1. HfNbN [P3m1]: r2SCAN meta-GGA cell volume 43.42 Å³, number of atoms in the cell 3
2. tetradymite-type Sb2Te2Se [R-3m]: r2SCAN+rVV10 unit cell volume (hexagonal axes) 468.0 Å³, number of atoms in the cell 15
3. LaIrIn2 [#63]: r2SCAN meta-GGA volume of the unit cell (Z = 4) 373.8 Å³
4. Zr4Ag3Pt5Sn4 [P-43m]: DFT (PBEsol) unit-cell volume (16 atoms) 292.9 Å³, volume per atom 18.31 Å³
5. MoNi2Ga [#123]: BLYP unit-cell volume 53.34 Å³, number of atoms in the cell 4, volume per atom 13.33 Å³
6. ZrTiPd2Cu2Al2 [#115]: SevenNet-l3i5 (machine-learned potential) unit-cell volume 122.6 Å³, number of formula units Z 1, volume per atom 15.33 Å³
7. RbSbSiO5 [#71]: r2SCAN meta-GGA unit cell volume (64 atoms) 958.1 Å³, volume per atom 14.97 Å³
8. CeIrBe [#129]: r2SCAN meta-GGA cell volume V (Z = 2) 108.7 Å³
9. LaPtAuZn2 [P4/nmm]: DFT (PBEsol) conventional cell volume (Z = 2) 193.5 Å³, volume per atom 19.35 Å³
10. HfSiO4 [Cmmm]: PET-OMat-S (machine-learned potential) cell volume V (12 atoms) 124.1 Å³, volume per atom 10.34 Å³
11. Ag5AlS4 [Cc]: r2SCAN+rVV10 volume of the unit cell 784.0 Å³, number of formula units Z 4
12. Bi2ZnTe4 [#160]: r2SCAN+rVV10 unit cell volume (hexagonal axes, 21 atoms) 707.9 Å³, volume per atom 33.71 Å³
13. GaAlAsSb [#160]: DFT-LDA cell volume (hexagonal axes) 302.0 Å³, number of formula units Z 3, volume per atom 25.16 Å³
14. Cd2HgZnTe4 [#25]: HSE06 hybrid DFT cell volume 269.3 Å³, number of formula units Z 1
15. Y6ScGaN8 [#10]: revTPSS volume of the unit cell (16 atoms) 218.5 Å³, volume per atom 13.66 Å³
16. Ni2AgIn [#164]: r2SCAN meta-GGA volume of the conventional unit cell 196.4 Å³, number of formula units Z 3, volume per atom 16.36 Å³
17. Ti6Cd2P [#189]: DFT (PBEsol) unit cell volume 152.1 Å³, number of formula units Z 1, volume per atom 16.90 Å³
18. CdSnP2 [P-4m2]: r2SCAN meta-GGA volume of the conventional unit cell (4 atoms) 101.8 Å³
19. HfMo2O8 [P-3m1]: HSE06+D3 cell volume V (Z = 1) 179.9 Å³
20. RbSrNpBr6 [#163]: r2SCAN+rVV10 unit cell volume 719.3 Å³, number of formula units Z 2, volume per atom 39.96 Å³
21. FeCo4 [#87]: r2SCAN meta-GGA cell volume V 111.4 Å³, number of formula units Z 2
22. Rh3AgIn4 [#123]: r2SCAN meta-GGA unit cell volume 138.3 Å³, number of atoms in the cell 8
23. NaCa2PuO6 [#14]: r2SCAN meta-GGA volume of the unit cell (20 atoms) 271.8 Å³
24. MgHN [#40]: HSE06 hybrid DFT volume of the conventional unit cell (Z = 4) 114.3 Å³